Simulation summary

lithium thiogallate [P-4m2, tetragonal]; DFT-r2SCAN; volume of the conventional unit cell 78.75 Å³; number of formula units Z 1
Fr2GeO3 [Cmce, orthorhombic]; DFT-PBEsol; volume of the conventional unit cell 1094 Å³; number of atoms in the cell 48
Ta3W2B12 [R-3m]; DFT-r2SCAN; cell volume V (hexagonal axes, 51 atoms) 470.2 Å³
CsU2O4F5 [Cmcm, orthorhombic]; DFT-r2SCAN; unit cell volume 1837 Å³; number of atoms in the cell 96; volume per atom 19.14 Å³
zircon-type scandium phosphate [I4_1/amd, tetragonal]; PET-OMAD-S (machine-learned potential); volume of the unit cell 251.2 Å³; number of atoms in the cell 24; volume per atom 10.47 Å³
ThPbS3 [P21/m]; DFT-PBEsol; volume of the conventional unit cell 247.6 Å³; number of formula units Z 2
IrGa [Pnma, orthorhombic]; optB88-vdW; volume of the unit cell (8 atoms) 122.1 Å³; volume per atom 15.26 Å³
B20 RhSn; DFT-r2SCAN; unit-cell volume 136.9 Å³; number of formula units Z 4
ZnMn5S8 [F-43m, cubic]; DFT-r2SCAN; volume of the conventional unit cell 1040 Å³; number of atoms in the cell 56; volume per atom 18.57 Å³
LaCoBi2 [P4/nmm, tetragonal]; MACE-MPA-0 (machine-learned potential); volume of the conventional unit cell 210.7 Å³; number of formula units Z 2
In4BAs4Sb [R3m, rhombohedral]; DFT-r2SCAN; cell volume (hexagonal axes) 807.5 Å³; number of formula units Z 3
ZrPdIn [P6_3/mmc, hexagonal]; SevenNet-l3i5 (machine-learned potential); volume of the unit cell (Z = 2) 116.1 Å³
KLi2PS4 [I-42m, tetragonal]; r2SCAN+rVV10; unit cell volume 335.5 Å³; number of atoms in the cell 16; volume per atom 20.97 Å³
AgZn4 [C2/m]; DFT-r2SCAN; unit cell volume 147.5 Å³; number of formula units Z 2
elpasolite Cs2KCrF6; DFT-r2SCAN; unit cell volume (40 atoms) 726.7 Å³
Na2NiVCl6 [R3, rhombohedral]; r2SCAN+U; unit cell volume (hexagonal axes) 640.5 Å³; number of atoms in the cell 30
ZrTaVMoS8 [Pmm2]; r2SCAN+D3(BJ); unit cell volume (12 atoms) 231.4 Å³
In2PAs [P-4m2, tetragonal]; r2SCAN+D3(BJ); unit cell volume 106.8 Å³; number of formula units Z 1
ScNbIn [I4mm, tetragonal]; DFT-HSE06; unit cell volume (6 atoms) 124.5 Å³
MgPd5Cd2 [I4/mmm, tetragonal]; DFT-PBEsol; unit cell volume 251.4 Å³; number of atoms in the cell 16
GaTiO3 [Pm-3m, cubic]; DFT-PBE; cell volume (Z = 1) 58.20 Å³
CaZn2Te3 [Cc]; r2SCAN+rVV10; unit cell volume 779.3 Å³; number of formula units Z 4
VMo4 [Fmmm, orthorhombic]; MACE-MPA-0 (machine-learned potential); cell volume V (Z = 4) 305.9 Å³
PdBeH [P4/mmm, tetragonal]; DFT-r2SCAN; volume of the conventional unit cell (Z = 1) 26.28 Å³
Sr8VPt3O16 [I-4]; PBE+U; cell volume 801.4 Å³; number of formula units Z 2
Ra2LuSbO6 [Fm-3m]; DFT-HSE06; conventional cell volume 601.6 Å³; number of formula units Z 4
Mo3In [P4/mmm, tetragonal]; r2SCAN+SOC; volume of the conventional unit cell 68.03 Å³; number of atoms in the cell 4; volume per atom 17.01 Å³
IrCo4 [C2/m]; PET-OMat-S (machine-learned potential); unit cell volume 117.2 Å³; number of formula units Z 2
Y5Tl2Te2 [Cmce, orthorhombic]; DFT-r2SCAN; unit-cell volume 1031 Å³; number of formula units Z 4
AgTaCl7 [P2_1/m, monoclinic]; r2SCAN+rVV10; cell volume (Z = 2) 473.6 Å³; volume per atom 26.31 Å³
TiVO4 [I41md]; DFT-PBEsol; unit cell volume (Z = 4) 240.9 Å³; volume per atom 10.04 Å³
CoPtCu [P3m1, trigonal]; DFT-PBE; unit cell volume (Z = 1) 39.57 Å³; volume per atom 13.19 Å³